| compound | symmetry | functional | result |
|---|---|---|---|
| C27H27NO4 | P1, triclinic | r2SCAN+rVV10 | field gradient Vzz (N) -8.08 ×10²¹ V/m²; field gradient's asymmetry (N) 0.19; quadrupole coupling size (N) 3.99 MHz; highest NQR line (N) 3.19 MHz |
| AlGa2V8 | C2/m, monoclinic | DFT-r2SCAN | field gradient Vzz (Ga) -2.24 ×10²¹ V/m²; field gradient's asymmetry (Ga) 0.79; quadrupole coupling size (Ga) 9.24 MHz; highest NQR line (Ga) 5.08 MHz; field gradient Vzz (Al) 1.61 ×10²¹ V/m²; field gradient's asymmetry (Al) 0.01 |
| W3Sc2O12 | P2/c, monoclinic | DFT-r2SCAN | field gradient Vzz (Sc) -1.92 ×10²¹ V/m²; field gradient's asymmetry (Sc) 0.25; quadrupole coupling size (Sc) 10.2 MHz; highest NQR line (Sc) 2.17 MHz |
| KN2H6Cl | C2/c, monoclinic | r2SCAN+rVV10 | field gradient Vzz (K) 0.47 ×10²¹ V/m²; field gradient's asymmetry (K) 0.60; quadrupole coupling size (K) 0.687 MHz; highest NQR line (K) 0.363 MHz; field gradient Vzz (N) -7.52 ×10²¹ V/m²; field gradient's asymmetry (N) 0.14 |
| KZn2(BO3)Br2 | R32 | DFT-r2SCAN | field gradient Vzz (O) -6.34 ×10²¹ V/m²; field gradient's asymmetry (O) 0.88; quadrupole coupling size (O) 3.93 MHz; highest NQR line (O) 1.06 MHz; field gradient Vzz (Br) 20.2 ×10²¹ V/m²; field gradient's asymmetry (Br) 0.00 |
| BiAg6Br12 | R-3, rhombohedral | r2SCAN+rVV10 | field gradient Vzz (Ag) 3.44 ×10²¹ V/m²; field gradient's asymmetry (Ag) 0.63; field gradient Vzz (Bi) 3.15 ×10²¹ V/m²; field gradient's asymmetry (Bi) 0.00; quadrupole coupling size (Bi) 32.1 MHz; highest NQR line (Bi) 5.36 MHz |
| MnCaOS | Cmc21, orthorhombic | DFT-r2SCAN | field gradient Vzz (Ca) -3.19 ×10²¹ V/m²; field gradient's asymmetry (Ca) 0.70; quadrupole coupling size (Ca) 3.15 MHz; highest NQR line (Ca) 0.640 MHz; field gradient Vzz (Mn) -6.98 ×10²¹ V/m²; field gradient's asymmetry (Mn) 0.51 |
| BaSi7P10 | P1 | DFT-r2SCAN | field gradient Vzz (Ba) -4.60 ×10²¹ V/m²; field gradient's asymmetry (Ba) 0.76; quadrupole coupling size (Ba) 26.3 MHz; highest NQR line (Ba) 14.3 MHz |